monoclinic Ge3As2P [C2/m, no. 12] by r²SCAN+rVV10 => computed direct band gap 0.74 eV
tetragonal SrTc2F11 [I4/mcm, no. 140] by r2SCAN => magnitude of the Tc quadrupole coupling constant 36.4 MHz, maximum technetium nuclear quadrupole resonance (NQR) frequency 5.88 MHz
orthorhombic Y2Ir2Sn [Immm, no. 71] by r²SCAN+rVV10 => total magnetic moment per atom 0.00 μB/atom
monoclinic Ba3As2P4O16 [C2/c, no. 15], Ba-site K, Wyckoff position 8f (0.21, 0.07, 0.77) by r²SCAN with HSE06 band edges (remark: further charges may be stable) => ZPL position for electron capture by a center of charge 0 4.59 eV, dFC (electron capture, initial charge state 0) 1.30 eV, mean phonon energy ħω for electron capture at q = 0 69 meV, lower bound to the Huang-Rhys S factor for electron capture at a centre in charge state 0 18.9, classical CC-diagram barrier to nonradiative electron trapping by a defect of charge 0 2.08 eV, free-to-bound emission peak (radiative electron capture, initial q = 0) 3.29 eV
rhombohedral ZnMoF6 [R-3, no. 148] by r²SCAN+U and HSE06 => optical permittivity ε_opt 2.43, ionic dielectric constant ε_ion 4.43, refractive index n 1.56, birefringence 0.023, reflectance R (hν < Eg) 0.048, αel 8.10 Å³ per formula unit
monoclinic Tl3Pu2HfS6 [C2/m, no. 12] by r²SCAN+rVV10 => DOS at EF 0.50 per eV per atom
SrSeS2 [C2/c] by r²SCAN+rVV10 => conduction-band effective mass at 3° from the a axis 0.29 m₀, effective mass of electrons along the crystallographic b axis 0.41 m₀, electron effective mass at 3° from the normal to the ab plane 1.9 m₀
trigonal Hf2SnS3Te3 [P3m1, no. 156] by r²SCAN+rVV10 => enthalpy of formation -1.02 eV atom⁻¹
orthorhombic Zr2Rh3Pd3 [Pmmm, no. 47] by r2SCAN => bulk modulus B 204 GPa
orthorhombic Ru6Ga5Ge [Cmmm, no. 65] by r2SCAN => electric field gradient Vzz at Ge -0.27 ×10²¹ V/m², asymmetry parameter of the electric field gradient at Ge 0.43, magnitude of the Ge quadrupole coupling constant 1.27 MHz, maximum germanium nuclear quadrupole resonance (NQR) frequency 0.208 MHz
monoclinic Ho2Mo2C3 [C2/m, no. 12] by r2SCAN => colour parameter L* 71, color coordinate a* 1, CIELAB b* 0.00, CIELAB chroma C* 1
rhombohedral AgPdSe2 [R3m, no. 160] by r2SCAN => electric field gradient Vzz at Ag -8.02 ×10²¹ V/m², asymmetry parameter of the electric field gradient at Ag 0.00
orthorhombic MgCo2Mn2O8 [Imm2, no. 44] by r²SCAN+U => E(VB) − E(VB−1) in the spin channel of the valence-band maximum 0.06 eV
W2C (010) deposited on BeSiN2 (010) by r²SCAN+rVV10 => shortest interfacial contact distance 1.86 Å, dipole-induced potential shift at the interface 0.57 eV
orthorhombic Ni4SbAs [Imma, no. 74] by r2SCAN => Re εr at 633 nm wavelength -4.3, imaginary part of the dielectric constant at a wavelength of 633 nm 20
wolframite-type nickel molybdate, biaxial ε∥ = -1%, (001) plane by r²SCAN+rVV10 (remark: not the ground state) => atomic volume 10.2 Å3/atom